We ran AMSET without the carriers' screening of phonons (r2SCAN's bands fitted to HSE06's, with spin-orbit coupling) on AuNa₂As (Cmcm, No. 63) and found that its relative contribution of polar optical phonons to hole scattering in the pure crystal at 600 K is 82 %, its ratio of the maximum p-type power factor along the best axis to the worst-axis power factor at the same carrier concentration (AMSET, 600 K) is 17.5, its p-type PF_max (AMSET, best axis, 600 K) is 44.2 μW/(cm K²), its AMSET electrical conductivity at 600 K for a hole concentration of 10¹⁹ cm⁻³ is 31 S/cm and its μ_p from AMSET at 600 K and 10¹⁹ holes/cm³ is 19 cm²/(V s).
We ran AMSET without the carriers' screening of phonons (r2SCAN's bands fitted to HSE06's, with spin-orbit coupling) on ZnAl2Se2S2 (C2) and found that its relative contribution of polar optical phonons to hole scattering in the pure crystal at 600 K is 91 %, its ratio of the maximum p-type power factor along the best axis to the worst-axis power factor at the same carrier concentration (AMSET, 600 K) is 12.5, its p-type PF_max (AMSET, best axis, 600 K) is 23.2 μW/(cm K²), its AMSET electrical conductivity at 600 K for a hole concentration of 10¹⁹ cm⁻³ is 6 S/cm and its μ_p from AMSET at 600 K and 10¹⁹ holes/cm³ is 4 cm²/(V s).
We ran AMSET without the carriers' screening of phonons (r2SCAN's bands fitted to HSE06's, with spin-orbit coupling) on Y₃NTe₃ (P2₁/c, No. 14) and found that its relative contribution of polar optical phonons to hole scattering in the pure crystal at 600 K is 99 %, its ratio of the maximum p-type power factor along the best axis to the worst-axis power factor at the same carrier concentration (AMSET, 600 K) is 2.5, its p-type PF_max (AMSET, best axis, 600 K) is 4.8 μW/(cm K²), its AMSET electrical conductivity at 600 K for a hole concentration of 10¹⁹ cm⁻³ is 27 S/cm and its μ_p from AMSET at 600 K and 10¹⁹ holes/cm³ is 17 cm²/(V s).
When PN₂H (phospham) (P2₁2₁2₁, No. 19) is calculated with AMSET without the carriers' screening of phonons (r2SCAN's bands fitted to HSE06's, with spin-orbit coupling), the relative contribution of polar optical phonons to hole scattering in the pure crystal at 600 K is 97 %, the ratio of the maximum p-type power factor along the best axis to the worst-axis power factor at the same carrier concentration (AMSET, 600 K) is 1.8, the p-type PF_max (AMSET, best axis, 600 K) is 2.9 μW/(cm K²), the AMSET electrical conductivity at 600 K for a hole concentration of 10¹⁹ cm⁻³ is 8 S/cm and the μ_p from AMSET at 600 K and 10¹⁹ holes/cm³ is 5 cm²/(V s).